Formula & Symmetry & Method & Result \\
\hline
monoclinic La$_{4}$Mg$_{3}$Ir$_{2}$ & P2/m, monoclinic & r²SCAN & formation energy relative to the convex hull 35 meV/atom; crystal binding energy relative to isolated atoms 4.37 eV atom⁻¹; total DOS at the Fermi energy 0.64 per eV per atom; bare Sommerfeld coefficient 13.50 mJ/(mol K²); volumetric mass density 6.66 g/cm3; DFT+SOC formation energy -0.454 eV atom⁻¹ \\
monoclinic AuPS$_{2}$ & Pm, monoclinic & r2SCAN+rVV10 & heat capacity at 50 K and constant volume 28.4 J/(mol K); heat capacity at 100 K and constant volume 50.0 J/(mol K); heat capacity at 200 K and constant volume 75.2 J/(mol K); heat capacity at 298 K and constant volume 86.4 J/(mol K); heat capacity at 600 K and constant volume 96.0 J/(mol K); heat capacity at 1000 K and constant volume 98.4 J/(mol K) \\
tetragonal HfNbNi$_{2}$Si$_{4}$ & P4mm, tetragonal & r²SCAN & formation energy relative to the convex hull 82 meV/atom; crystal binding energy relative to isolated atoms 5.70 eV atom⁻¹; total DOS at the Fermi energy 0.32 per eV per atom; bare Sommerfeld coefficient 6.00 mJ/(mol K²); volumetric mass density 7.30 g/cm3; DFT+SOC formation energy -0.602 eV atom⁻¹ \\
TbFe4Al8 & I4/mmm & r²SCAN & formation energy relative to the convex hull 0.0 meV/atom; total DOS at the Fermi energy 0.48 per eV per atom; bare Sommerfeld coefficient 14.7 mJ/(mol K²); volumetric mass density 5.23 g/cm3; net magnetisation without the 4f contribution 7.07 μB per formula unit \\
hexagonal LuNbB$_{4}$ & P6/mmm, hexagonal & r²SCAN & formation energy relative to the convex hull 0.0 meV/atom; crystal binding energy relative to isolated atoms 6.79 eV atom⁻¹; total DOS at the Fermi energy 0.15 per eV per atom; bare Sommerfeld coefficient 2.22 mJ/(mol K²); volumetric mass density 8.63 g/cm3 \\
hexagonal BaGa$_{2}$O$_{4}$ (barium gallate) & P6$_{3}$, hexagonal & r²SCAN & vibrational entropy S$_{vib}$ at T = 50 K 18.2 J/(mol K); vibrational entropy S$_{vib}$ at T = 100 K 53.2 J/(mol K); vibrational entropy S$_{vib}$ at T = 200 K 116.9 J/(mol K); vibrational entropy S$_{vib}$ at T = 298 K 166.6 J/(mol K); vibrational entropy S$_{vib}$ at T = 600 K 272.3 J/(mol K); vibrational entropy S$_{vib}$ at T = 1000 K 357.7 J/(mol K) \\
hexagonal CaYGa & P6$_{3}$/mmc, hexagonal & r²SCAN & formation energy relative to the convex hull 34 meV/atom; crystal binding energy relative to isolated atoms 3.49 eV atom⁻¹; total DOS at the Fermi energy 0.12 per eV per atom; bare Sommerfeld coefficient 0.87 mJ/(mol K²); volumetric mass density 4.22 g/cm3 \\
tetragonal Y$_{2}$MgPd$_{3}$Al$_{4}$ & P$\bar{4}$m2, tetragonal & r²SCAN & formation energy relative to the convex hull 92 meV/atom; crystal binding energy relative to isolated atoms 4.40 eV atom⁻¹; total DOS at the Fermi energy 0.63 per eV per atom; bare Sommerfeld coefficient 14.8 mJ/(mol K²); volumetric mass density 5.48 g/cm3 \\
trigonal La$_{9}$Al$_{3}$O$_{2}$ & P$\bar{3}$m1, trigonal & r²SCAN & formation energy relative to the convex hull 78 meV/atom; crystal binding energy relative to isolated atoms 4.74 eV atom⁻¹; total DOS at the Fermi energy 0.66 per eV per atom; bare Sommerfeld coefficient 21.8 mJ/(mol K²); volumetric mass density 5.85 g/cm3 \\
hexagonal RhBO$_{3}$ & P6$_{3}$22, hexagonal & r2SCAN, quasi-harmonic to first order, at constant pressure, with the electrons' part, if any & constant-pressure heat capacity C$_{p}$ at 300 K computed with the r2SCAN functional 75.0 J/(mol K) \\
cubic Ti$_{2}$Ir$_{6}$B & Fm$\bar{3}$m, cubic & r²SCAN & formation energy relative to the convex hull 5 meV/atom; crystal binding energy relative to isolated atoms 7.24 eV atom⁻¹; total DOS at the Fermi energy 0.33 per eV per atom; bare Sommerfeld coefficient 7.02 mJ/(mol K²); volumetric mass density 16.98 g/cm3; DFT+SOC formation energy -0.738 eV atom⁻¹ \\
Ag2(O2)F3 & P-1 & r²SCAN & formation energy relative to the convex hull 77 meV/atom; crystal binding energy relative to isolated atoms 2.84 eV atom⁻¹; total DOS at the Fermi energy 0.07 per eV per atom; bare Sommerfeld coefficient 1.19 mJ/(mol K²); volumetric mass density 5.20 g/cm3 \\
cubic TiNbVW & F$\bar{4}$3m, cubic & r²SCAN & formation energy relative to the convex hull 73 meV/atom; crystal binding energy relative to isolated atoms 5.93 eV atom⁻¹; total DOS at the Fermi energy 0.87 per eV per atom; bare Sommerfeld coefficient 8.20 mJ/(mol K²); volumetric mass density 9.60 g/cm3; DFT+SOC formation energy 0.018 eV atom⁻¹ \\
Mg4Ag5 & Immm & r²SCAN & formation energy relative to the convex hull 56 meV/atom; crystal binding energy relative to isolated atoms 2.49 eV atom⁻¹; total DOS at the Fermi energy 0.28 per eV per atom; bare Sommerfeld coefficient 5.85 mJ/(mol K²); volumetric mass density 6.48 g/cm3 \\
monoclinic Y$_{3}$Al$_{2}$Ge$_{4}$ & C2/m, monoclinic & r²SCAN & formation energy relative to the convex hull 0.0 meV/atom; crystal binding energy relative to isolated atoms 4.63 eV atom⁻¹; total DOS at the Fermi energy 0.37 per eV per atom; bare Sommerfeld coefficient 7.74 mJ/(mol K²); volumetric mass density 5.22 g/cm3 \\
triclinic Au$_{7}$Ga$_{5}$ & P$\bar{1}$, triclinic & r²SCAN & formation energy relative to the convex hull 84 meV/atom; crystal binding energy relative to isolated atoms 3.29 eV atom⁻¹; total DOS at the Fermi energy 0.27 per eV per atom; bare Sommerfeld coefficient 7.7 mJ/(mol K²); volumetric mass density 13.53 g/cm3; DFT+SOC formation energy -0.113 eV atom⁻¹ \\